First-principles data

| Compound | Space group | Method | Bulk modulus [GPa] |
|---|---|---|---|
| InGa3N4 | P-43m | DFT (r2SCAN) | 179 |
| ordered W0.25Mo0.75Se0.5S1.5 | P-6m2 | r2SCAN+rVV10 | 57 |
| Ti5Mn7 | P-3m1 | DFT (r2SCAN) | 63 |
| CuCdSnGeSiAs5 | P1 | r2SCAN+rVV10 | 70 |